{"compound": "Li₂Fe(CO₃)₂", "space_group": "#14", "method": "r2SCAN+U", "magnetic moment per atom [μB/atom]": 0.00}
{"compound": "tetragonal zircon bismuth vanadate", "system": "Si substituting for vanadium", "method": "r2SCAN with HSE06 band edges", "remark": "further charges may be stable", "trap depth E_c − E_t (0/-1) [eV]": 3.36}
{"compound": "ScMnRuSi2", "space_group": "I-4m2", "system": "(100) surface, 3.9 Å film", "method": "HSEsol", "remark": "doubtful: it includes the strain energy of another functional's geometry", "specific surface energy [J/m2]": 1.95}
{"compound": "SrBi2Se4", "space_group": "Cmcm", "method": "r2SCAN+rVV10", "Bi NQCC (absolute value) [MHz]": 129, "position of the highest-frequency peak in the bismuth NQR spectrum [MHz]": 21.6}
{"compound": "YMn₄Si₂", "space_group": "#65", "method": "r2SCAN meta-GGA", "compression modulus [GPa]": 96}
{"compound": "Ru₂Ni", "space_group": "#189", "method": "MACE-MPA-0 (machine-learned potential)", "C44 [GPa]": 116.4, "Poisson's ratio (Voigt–Reuss–Hill average)": 0.301, "polycrystalline longitudinal elastic wave velocity v_l [km s⁻¹]": 6.374, "transverse sound velocity v_t of the polycrystalline aggregate [km s⁻¹]": 3.403, "Debye temperature from elastic constants [K]": 481.4}
{"compound": "RaPu(PO₄)₂", "space_group": "#15", "method": "r2SCAN meta-GGA", "P–O nearest-neighbor distance [Å]": 1.54, "Pu–O nearest-neighbor distance [Å]": 2.32, "Ra–O nearest-neighbor distance [Å]": 2.88}
{"compound": "Ti₂TaMo", "space_group": "#71", "method": "r2SCAN meta-GGA", "unscreened plasma frequency [eV]": 4.74, "Fermi velocity v_F (rms) [×10⁵ m/s]": 3.64, "ρ_0 × λ [×10⁻¹⁶ Ω m²]": 8.59, "min. plasma freq. [eV]": 3.65, "largest intraband plasma frequency [eV]": 5.68, "resistivity scaling figure of merit ρλ for the best axis [×10⁻¹⁶ Ω m²]": 5.63}
{"compound": "Er₃ScS₆", "space_group": "#11", "method": "HSE06 hybrid DFT", "remark": "4f levels left out", "calculated minimum direct energy gap [eV]": 1.78}
{"compound": "AgFe(SeO₃)₂", "space_group": "#33", "method": "r2SCAN+U", "single-crystal elastic constant C11 [GPa]": 80.1, "single-crystal elastic constant C12 [GPa]": 44.3, "single-crystal elastic constant C13 [GPa]": 45.5, "single-crystal elastic constant C22 [GPa]": 128, "single-crystal elastic constant C23 [GPa]": 31.0, "single-crystal elastic constant C33 [GPa]": 63.0}
{"compound": "C₅H₁₇N₂NaO₁₁P₂", "space_group": "#2", "method": "r2SCAN+rVV10", "conduction-band effective mass [mₑ]": 7.30}
{"compound": "RbAu₄TlP₂", "space_group": "#82", "method": "HSE06 hybrid DFT", "calculated minimum direct energy gap [eV]": 1.61, "calculated E_g^SOC [eV]": 1.07, "calculated minimum direct band gap with spin-orbit coupling [eV]": 1.41}
{"compound": "Pr₃Ga₃Ge₂O₁₀S₃", "space_group": "#190", "method": "optB86b-vdW", "E_form [eV per atom]": -2.25}
{"compound": "YPd2Zn", "space_group": "P63/mmc", "method": "r2SCAN meta-GGA", "Re(ε) at 633 nm": -4.6, "imaginary relative permittivity (2nk) at 633 nm": 8.9}
{"compound": "V₂MoGe₂", "space_group": "#127", "system": "+2% biaxial strain in the (110) plane", "method": "SevenNet-l3i5 (machine-learned potential)", "remark": "doubtful: it relaxed to a cell whose proportions differ from the given one's by over 8%", "energy relative to the unstrained structure [meV per atom]": 9.286, "average in-plane stress (σ_xx + σ_yy)/2 (tensile > 0) [GPa]": 4.985}
{"compound": "C₁₇H₁₄Cl₂O₄", "space_group": "#2", "method": "r2SCAN+rVV10", "energy above the convex hull [meV per atom]": 235, "atomization energy per atom [eV per atom]": 5.04, "density ρ [g/cm³]": 1.54}
{"compound": "Ca₃Cu₃(PO₄)₄", "space_group": "#14", "method": "r2SCAN+U", "magnetic moment per atom [μB/atom]": 0.04}
{"compound": "CuAl₂ (copper dialuminide)", "space_group": "#63", "system": "on the lattice of RhAl2", "method": "HSE12s", "density of states within about 0.2 eV of the Fermi energy [states/eV per atom]": 0.309}
{"compound": "Bi2S2.25Se0.75", "space_group": "Pnma", "system": "random alloy", "method": "HSE06 hybrid DFT", "calculated E_g^SOC [eV]": 1.40, "calculated minimum direct energy gap [eV]": 1.95, "calculated bandgap bowing coefficient b [eV]": 0.19}
{"compound": "Sb₄Se₃", "space_group": "#166", "method": "r2SCAN+rVV10", "centroid of the phonon DOS [1/cm]": 104, "Debye temperature θ_D from the average phonon frequency [K]": 199, "max. phononic bandgap width [1/cm]": 0, "zero-point vibrational energy (ZPVE) [meV per atom]": 19.3, "mass-specific isochoric heat capacity at 298 K [J g⁻¹ K⁻¹]": 0.235}
{"compound": "α-ZrNCl", "space_group": "Pmmn", "method": "r2SCAN+rVV10", "mean Zr Bader volume [Å3]": 11.4, "mean N Bader volume [Å3]": 15.4, "mean Cl Bader volume [Å3]": 32.1}
{"compound": "AlAs (aluminum arsenide)", "system": "Be–vacancy defect pair (Be_Al–V_Al)", "method": "r2SCAN meta-GGA", "remark": "Be_Al–v_Al can rearrange into a lower defect", "metastable trap level E_t − E_v (-1/-2) [eV]": 0.80}
{"compound": "Sc6Pt5Ge", "space_group": "P2/m", "method": "r2SCAN meta-GGA", "reflectance trough wavelength [nm]": 440, "reflectivity at the bottom of the spectral dip [%]": 28}
{"compound": "okayamalite (Ca₂SiB₂O₇)", "system": "N substituting for O, site 8f at 0.08 0.18 0.81", "method": "DD-RSH-CAM", "trap level E_t − E_v (+2/+1) [eV]": 2.12, "trap depth E_c − E_t (+2/+1) [eV]": 7.66, "trap level E_t − E_v (+1/0) [eV]": 2.36, "trap depth E_c − E_t (+1/0) [eV]": 7.43, "trap level E_t − E_v (0/-1) [eV]": 4.13, "trap depth E_c − E_t (0/-1) [eV]": 5.65}